DFT results

formula  symmetry  system  functional  remark  result  measured
Rb2BeBr4  P2_1/m  -  r²SCAN + spin-orbit coupling  -  valence-band spin-splitting energy 0.00 meV; spin-splitting parameter α of the valence band 0.00 eV Å; conduction-band spin splitting 0.00 meV; conduction-band spin-splitting constant α 0.00 eV Å  -
LaO(NO3) (lanthanum oxynitrate)  Pcca  -  r²SCAN+rVV10  -  phonon cut-off frequency ν_max 1635 cm^-1; highest LO phonon frequency at Γ 1635 cm^-1; phonon band center 478 cm^-1; Debye temperature Θ_D based on the mean phonon frequency ⟨ω⟩ 918 K; largest phonon band gap 247 cm^-1; E_ZPE 89.0 meV atom⁻¹  -
hexagonal SrIn2P2(0001) on an orthorhombic GeS(001) substrate  -  -  r²SCAN+rVV10 with HSE06 band edges  -  hole barrier from the film into the substrate 0.435 eV; electron barrier from the substrate into the film -0.251 eV  -
KYP2O7 (potassium yttrium pyrophosphate)  P2_1/c  -  r²SCAN  -  root-mean-square displacement of potassium atoms along a at 298 K 0.170 Å; r.m.s. amplitude of vibration of potassium parallel to the b axis at 298 K 0.210 Å; r.m.s. amplitude of thermal vibration of K along the c-axis at T = 298 K 0.159 Å; root-mean-square displacement of yttrium atoms along a at 298 K 0.092 Å; r.m.s. amplitude of vibration of yttrium parallel to the b axis at 298 K 0.078 Å; r.m.s. amplitude of thermal vibration of Y along the c-axis at T = 298 K 0.094 Å  -
YCuSb2  P4/nmm  (101) surface  r²SCAN  -  work function 4.54 eV  -
Cs2HgSiTe4  I-42m  -  r²SCAN+rVV10 shifted to the HSE06 gap  -  calculated onset–gap separation (E_onset − E_gap) 0.46 eV; photon energy hν at the 10 per micron onset of direct absorption 2.43 eV; direct contribution to the absorption coefficient at 589 nm 1.0 per μm; ideal solar cell efficiency η (thickness L = 0.5 μm, direct absorption) 16.3 %  -
Pd3Pt3SiBi2  P-62m  -  LDA  -  B_0 146 GPa  -
CrFe3  Pm-3n  -  r²SCAN  -  N_3d(E_F) of Cr in states/(eV·Cr atom) 0.61; N_3d(E_F) of Fe in states/(eV·Fe atom) 0.37  -
CaSeBr  C2/m  -  r²SCAN+rVV10  -  energy above the ground-state hull 31 meV atom⁻¹; cohesive energy 4.03 eV/atom; mass density 4.06 g cm⁻³  -
HfTi3Ga4  Pmma  -  r²SCAN  -  magnetic moment 0.00 Bohr magnetons per atom  -
VSbO4 (vanadium antimonate)  C2/c  -  r²SCAN  -  mass density 4.94 g cm⁻³; cohesive energy 5.11 eV/atom  VSbO4 (P42/mnm): density 5980 kg/m³
Fe4CoNi3  P4mm  +3% biaxial strain in the (100) plane  LAK  -  magnetic moment 1.90 Bohr magnetons per atom  -
MnC6N2H4Br2  P21  -  r²SCAN+rVV10  -  magnetic moment 0.00 Bohr magnetons per atom  -
Sr3Si2As4  C2/c  Ge on As's site, site 8f at 0.25 0.2 0.28, in the growth that favours it most  r²SCAN+rVV10 with HSE06 band edges  further charges may be stable  formation energy (E_F = E_g/2) 0.99 eV  -
Ba2Ti3Ta4O18  P2_1/c  -  GW (G0W0@r²SCAN)  -  calculated E_g 4.94 eV  -
K2MnSe2  Ibam  -  r²SCAN  -  mass density 3.22 g cm⁻³; signed distance to the hull of all other phases (positive above) -39 meV atom⁻¹; cohesive energy 3.30 eV/atom  -
ScPSe3S  P-1  F incorporated on the Se sublattice, site 2i at 0.12 0.54 0.79, in the growth that favours it most  r²SCAN+rVV10 with HSE06 band edges  -  formation energy (E_F = E_g/2) 1.37 eV  -
Fm-3m YP(100) on F-43m ZnTe(100)  -  -  r²SCAN+rVV10  -  shortest film–substrate distance 2.33 Å; interface dipole potential step ΔV -0.852 eV  -
Ba2OSe  Pmn2_1  -  r²SCAN+rVV10  -  energy above the ground-state hull 104 meV atom⁻¹; cohesive energy 5.01 eV/atom; mass density 5.38 g cm⁻³  -
TlBiTe2  R-3m  electrons  HSE06 + spin-orbit coupling  -  highest power factor normalised by the relaxation time at 300 K 8.6 ×10¹⁰ W/(m K² s); highest power factor normalised by the relaxation time at 600 K 28 ×10¹⁰ W/(m K² s); highest power factor normalised by the relaxation time at 900 K 55 ×10¹⁰ W/(m K² s)  -
Al2B4N5As  R3  -  PBEsol  -  static ε_r 10.1  -
TaV2Si6  C222  -  MACE-MPA-0 (machine-learned potential)  -  min. optical phonon freq. at Γ (imag. as negative) 153.0 cm^-1  -
La2NiTcO6  P2_1/c  -  r²SCAN  -  mass density 7.10 g cm⁻³; signed distance to the hull of all other phases (positive above) -32 meV atom⁻¹; cohesive energy 6.25 eV/atom  -
CsHI2  I4/mcm  -  r²SCAN  -  hole effective mass m_h* harmonically averaged over directions 0.971 m_e  -